In$_{2}$PAs (space group #160), +1.2% isotropic strain within the (0001) plane | GFN1-xTB (tight binding) | energy difference ΔE with respect to the unstrained lattice: 2.397 meV per atom | mean in-plane stress (negative in compression): 1.169 GPa
beryllium tungstate (space group #216) | r²SCAN | Θ$_{D}$ (elastic): 357.8 K
MgMoB3 (space group Cmcm) | r²SCAN | theoretical bandgap: 0.00 eV
Ti$_{2}$FeNiSb$_{2}$ (space group #160) | r²SCAN | theoretical density: 7.40 g cm⁻³ | energy of cohesion: 4.54 eV atom⁻¹
Na$_{4}$GeO$_{3}$(O$_{2}$) (space group #2) | r²SCAN | theoretical density: 2.98 g cm⁻³ | energy of cohesion: 3.84 eV atom⁻¹
ThCo2B2C (space group I4/mmm) | r²SCAN | r2SCAN resistivity of a square wire of width 8 nm at 300 K: 42.7 μΩ·cm
YMn3O6 (space group Pban), double counting: following, kelvin: 600 | PBEsol+DMFT at 600 K | minimum of the magnetic-ion character at the VBM and at the CBM (DMFT, 0 if gapless or if the gap is set by a wide band): 53 %
half-Heusler TiNiGe, P = 6 GPa | PET-OMat-S (machine-learned potential) | lattice thermal conductivity (κ$_{xx}$ + κ$_{yy}$ + κ$_{zz}$)/3 at 300 K: 23.47 W m-1 K-1 | average lattice thermal conductivity of the isotopically pure crystal at 300 K: 25.75 W m-1 K-1
NbVO$_{5}$ (space group #11) | r2SCAN+D4 | V/N: 13.0 Å^3/atom
NiCuP (space group #216) | r²SCAN | magnetic moment: 0.00 Bohr magnetons per atom
ScAgSe$_{2}$ (space group #164), -0.75% isotropic strain within the (0001) plane | B3LYP | theoretical bandgap: 1.62 eV
SrGe(BO$_{3}$)$_{2}$ (space group #148) | r²SCAN | theoretical density: 4.26 g cm⁻³ | energy relative to competing phases: 14 meV per atom | energy of cohesion: 6.10 eV atom⁻¹
Pt$_{3}$CdAl$_{2}$ (space group #191) | r²SCAN | enthalpy of formation: -0.78 eV atom⁻¹
Ra$_{2}$SrCa (space group #216) | linear response in PBEsol | electron-phonon coupling constant λ: 0.41
CdHgS$_{2}$ (space group #160) | GGA-PBEsol | modulus of rigidity (Hill average): 16.37 GPa | aggregate Young's modulus Y (VRH): 45.06 GPa | elastic constant C$_{11}$: 89.16 GPa | elastic constant C$_{12}$: 50.22 GPa | elastic constant C$_{13}$: 43.89 GPa | elastic constant C$_{33}$: 92.87 GPa
benitoite-type KZnP$_{3}$O$_{9}$ | r2SCAN0 | magnetic moment: 0.00 Bohr magnetons per atom
AgYS$_{2}$ (space group #166) | r²SCAN | theoretical density: 5.05 g cm⁻³ | energy relative to competing phases: 35 meV per atom | energy of cohesion: 4.76 eV atom⁻¹
Cs$_{2}$Ba$_{3}$Sn$_{12}$ (space group #162) | r²SCAN | enthalpy of formation: -0.39 eV atom⁻¹
Pt2Sn3Bi3 (space group R-3) | r²SCAN | enthalpy of formation: -0.26 eV atom⁻¹
Cs$_{2}$Pd$_{3}$Bi (space group #166) | r²SCAN | theoretical bandgap: 0.00 eV
B1 magnesium selenide | PBEsol+D3(BJ) | Θ$_{D}$ (elastic): 417.4 K
YbClF (space group #129) | r²SCAN | theoretical bandgap: 0.96 eV
bunsenite (nickel oxide), transition: Néel | PBE+U linear response, mean field | linear-response MFA antiferromagnetic transition temperature T_N: 436 K
rutile VO2 (space group P42/mnm), (001) surface, 7.0 Å film | PBE+U (remark: doubtful) | surface electron affinity (EA): 4.92 eV